{"compound": "rhombohedral W7Co6", "space_group": "R-3m", "system": "+2.4% equibiaxial strain in (10-10)", "method": "r²SCAN+SOC", "theoretical band gap [eV]": 0.00}
{"compound": "Y3Ag2AuCu3In3", "space_group": "Imm2", "method": "LDA", "theoretical band gap [eV]": 0.00}
{"compound": "triclinic Be3SiO5", "space_group": "P-1", "method": "HSE06", "theoretical band gap [eV]": 6.42}
{"compound": "triclinic C2H9N4NaO3S", "space_group": "P-1", "method": "HSE06", "theoretical band gap [eV]": 4.61}
{"compound": "tetragonal Ni12InSi3", "space_group": "P4/mmm", "method": "PBEsol", "theoretical band gap [eV]": 0.00}
{"compound": "monoclinic KTiCl4", "space_group": "C2/c", "method": "r²SCAN+U+rVV10", "theoretical band gap [eV]": 1.59}
{"compound": "rhombohedral Eu6TaO12", "space_group": "R-3", "method": "HSE06", "theoretical band gap [eV]": 0.00}
{"compound": "trigonal Sr3As2 (strontium arsenide)", "space_group": "P-3m1", "system": "lattice parameters set to Ca3As2 values", "method": "TASK", "theoretical band gap [eV]": 1.46}
{"compound": "orthorhombic BaTa2O6 (barium metatantalate)", "space_group": "Pbam", "method": "HSE06", "theoretical band gap [eV]": 4.47, "expt.": "BaTa2O6 (orthorhombic): band gap = 4.1 eV"}
{"compound": "triclinic KAg2SbS3", "space_group": "P-1", "system": "structure from r2SCAN relaxation", "method": "TASK", "theoretical band gap [eV]": 2.48}
{"compound": "monoclinic AgS2IO8", "space_group": "C2/m", "method": "r²SCAN+rVV10", "theoretical band gap [eV]": 1.87}
{"compound": "TlCuZn12S14", "space_group": "P1", "method": "r²SCANh", "theoretical band gap [eV]": 1.78}